First-principles data

| Compound | Space group | Theory | Coefficient of linear thermal expansion parallel to c at room temperature from DFT with the r2SCAN functional [ppm/K] |
|---|---|---|---|
| orthorhombic GdNiAl2 | Cmcm | r2SCAN, quasi-harmonic to first order | 12.3 |